DFT results

Zr2SiC in P6_3/mmc by PBEsol -> unit-cell volume (8 atoms) 126.3 Å³